{"formula": "Cu₃CoP₄O₁₆(010) surface", "sg": "Pm, monoclinic", "case": "terminated by 1.5 O (out of 2 O) over CuCoP₂O₄ and, on the other side, terminated by 0.5 O (out of 2 O) over 2 O, Cu₂P₂O₄, 2 O, 2 O and CuCoP₂O₄", "xc": "DFT-r2SCAN", "average surface energy [J/m2]": 0.50, "isotropic part of the mean tensile surface stress [N/m]": 0.9}
{"formula": "rhombohedral PdCoO₂(0001) on a B1 CdO(100) substrate", "xc": "r²SCAN+rVV10", "smallest cross-interface atomic separation [Å]": 2.15, "interface dipole [eV]": 0.880}